Calculated properties

La2Au4CdGe (R-3m)
functional: DFT-PBEsol
volume of the conventional unit cell (hexagonal axes, Z = 3): 531.2 Å³

PtAgCu2 (Pmm2)
functional: DFT-PBEsol
unit cell volume (Z = 1): 55.44 Å³
volume per atom: 13.86 Å³

TiIn2AlO6 (R3)
functional: DFT (r2SCAN)
unit cell volume (hexagonal axes, Z = 3): 328.6 Å³

RbZnTiCl6 (C2)
functional: r2SCAN+U+rVV10
unit cell volume: 504.2 Å³
number of atoms in the cell: 18

ScNbO4 (P-4m2)
functional: LAK
cell volume V (6 atoms): 66.16 Å³

Sr2HfTaO6 (C2/m)
functional: DFT-PBE
volume of the conventional unit cell (Z = 2): 273.2 Å³
volume per atom: 13.66 Å³

TiWCN (R3m)
functional: DFT-PBE
cell volume V (hexagonal axes, 12 atoms): 121.9 Å³

In2GaAl3SbAs5 (Cm)
functional: PET-OMat-S (machine-learned potential)
cell volume (Z = 2): 636.1 Å³

CdZnSeTe (P3m1)
functional: Stillinger-Weber (force field)
volume of the unit cell: 111.3 Å³
number of atoms in the cell: 4

WCrSb2 (P-6m2)
functional: MACE-MPA-0 (machine-learned potential)
remark: not the ground state; doubtful: it relaxed to a cell whose proportions differ from the given one's by over 8%
cell volume V (Z = 1): 79.53 Å³
volume per atom: 19.88 Å³

cubic BAs (F-43m)
functional: DFT (LDA)
unit cell volume: 105.8 Å³
number of formula units Z: 4
volume per atom: 13.23 Å³

NiCu (P4/nmm)
functional: EAM (force field)
conventional cell volume: 45.49 Å³
number of formula units Z: 2